First-principles data

With PBEsol, we obtain for SnHg2Zn2Te5 (No. 160) a unit-cell volume (hexagonal axes) of 998.0 Å³, a number of atoms in the cell of 30 and a volume per atom of 33.27 Å³.

Calculations on Sr2NiRu3Ge4 (No. 21) with HSEsol yield a unit cell volume of 364.6 Å³ and a number of atoms in the cell of 20.

Calculations on antimony telluride (Sb2Te3) (No. 166) with LDA yield a unit cell volume (hexagonal axes, 15 atoms) of 464.1 Å³.

With r2SCAN, we obtain for K5CmMo4O16 (No. 10) a conventional cell volume of 437.1 Å³, a number of atoms in the cell of 26 and a volume per atom of 16.81 Å³.

With r2SCAN, we obtain for Hf2AlH (No. 140) a unit-cell volume of 248.2 Å³ and a number of formula units Z of 4.

Calculations on Au4AlS2 (No. 147) with r2SCAN yield a volume of the conventional unit cell (Z = 3) of 373.0 Å³.

With PBEsol, we obtain for layered LiTiO2 (No. 166) a unit-cell volume (hexagonal axes) of 106.1 Å³ and a number of atoms in the cell of 12.

Calculations on rutile TaO2 (P42/mnm) with HSE06 yield a unit cell volume of 69.96 Å³ and a number of formula units Z of 2.

With PBEsol, we obtain for Ta3W2C5 (No. 12) a unit cell volume (Z = 2) of 213.4 Å³.

With rVV10, we obtain for CdSn5O6 (No. 35) a unit-cell volume (24 atoms) of 435.2 Å³.

Calculations on Hg2Zn3S4Se (I-4m2) with HSE06 yield a unit cell volume of 456.1 Å³ and a number of atoms in the cell of 20.

With WC, we obtain for CaTcF6 (No. 225) a conventional cell volume (32 atoms) of 570.6 Å³ and a volume per atom of 17.83 Å³.